Simulation summary

According to r²SCAN with HSE06 band edges, V_Ir in monoclinic IrSb2 (No. 14) (in the growth regime where the defect forms most readily) has a formation energy for E_F in the middle of the band gap of 2.65 eV. At the r²SCAN level, NdPm2SmN4 (P2/m) shows a hole effective mass along the b axis of 0.47 m0, a hole effective mass along [101] of 0.47 m0 and a hole effective mass along [10−1] of 0.50 m0. At the r²SCAN+rVV10 level, TiW(111) [bcc (111)] on Cu(111) shows a W_sep of 3.24 J m⁻², a shortest interatomic distance across the interface of 2.33 Å and a contact potential difference Φ(TiW) − Φ(Cu) of -1.66 eV. According to r²SCAN, monoclinic MgCuAu3 (No. 15) has a product of resistivity and electron mean free path along the least favourable axis of 11.6 ×10⁻¹⁶ Ω m².